First-principles data

ZrScSi$_3$ (space group Pmmn) by r2SCAN, from the optical spectrum → Drude plasma energy ħω_p 3.22 eV
1T-Lu$_2$CCl$_2$ by r2SCAN+D4 → formation energy from the elements -1.87 eV/atom
delta-SnAu (space group P6$_3$/mmc), substitutional Cu on the Au site, 25% Cu-doped by DFT-LDA → near-Fermi-level density of states (DOS, window half-width ≈ 0.4 eV) 0.338 states/eV per atom
In$_3$Au$_2$PtMg$_3$ (space group P-62m) by DFT (PBE) → crystal density 9.08 g/cm³, formation energy with respect to competing phases 8 meV atom⁻¹, crystal binding energy relative to isolated atoms 3.03 eV/atom, N(E$_F$) 0.37 per eV per atom
Nb2Be3 (space group Fdd2) by PBEsol with the coupling to phonons → electronic specific heat coefficient γ 10.13 mJ/(mol K²)
TiPbTeO$_6$ (space group P312) by HSE06 hybrid DFT → theoretical E$_g$^dir 2.78 eV
VRb$_3$Se$_4$ (space group I-43m) by DFT (PBE) → net magnetic moment μ 0.00 μB per atom
AgNaCs$_2$Br$_6$ (space group I4/m) by r2SCAN+rVV10 → crystal density 4.37 g/cm³, formation energy with respect to competing phases 77 meV atom⁻¹, crystal binding energy relative to isolated atoms 2.72 eV/atom
SnSrN$_2$ (space group R-3m) by r2SCAN meta-GGA → V/N 14.4 Å^3/atom
hexagonal InN, -0.8% (0001) biaxial strain by PBEsol on HSE06 bands with spin–orbit coupling → electron mobility (directional average, 300 K) 4836 cm² V⁻¹ s⁻¹, μ$_n$ (∥ strain plane, avg., 300 K) 4730 cm² V⁻¹ s⁻¹, mobility of electrons along the normal to the strained plane at T = 300 K 5048 cm² V⁻¹ s⁻¹, hole mobility at 300 K averaged over x, y and z 58.98 cm² V⁻¹ s⁻¹, average hole mobility in the strained plane at 300 K 65.23 cm² V⁻¹ s⁻¹ [experimental value: InN (wurtzite, P63mc): electron mobility 3200 cm²/(V s) (298 K, low doping); unstrained InN (wurtzite, P63mc): hole mobility 30 cm²/(V s) (300 K)]
alpha-B$_2$O$_3$ by HSE06 hybrid DFT → theoretical E$_g$^dir 8.63 eV, crystal density 2.42 g/cm³ [experimental value: density 2.56 g/cm³ (B2O3-I (hexagonal))]
NaBiTi2O6 (space group Pc) by r2SCAN meta-GGA (remark: without LO-TO splitting) → highest phonon wavenumber at q = 0 (without LO–TO splitting) 845 cm⁻¹
OH$_2$BrCl$_3$ (space group Cm) by vdW-DF2 → net magnetic moment μ 0.00 μB per atom
TiO2 (space group P6222), +4.5% shear strain between [1-100] and [11-20] by Buckingham (force field) → total energy per atom referenced to zero strain 1.705 meV atom⁻¹, τ$_{shear}$ 0.570 GPa
4H-SnS$_2$, temperature: 600, doping: 20 by a constant relaxation time in r2SCAN with spin-orbit coupling → thermopower at 600 K for electron doping of 10²⁰ cm⁻³ within the constant scattering time approximation -200 uV/K, thermopower at 600 K for hole doping of 10²⁰ cm⁻³ within the constant scattering time approximation 391 uV/K
HfInB (space group P-3m1) by r2SCAN meta-GGA → crystal density 10.32 g/cm³, crystal binding energy relative to isolated atoms 5.56 eV/atom, N(E$_F$) 0.47 per eV per atom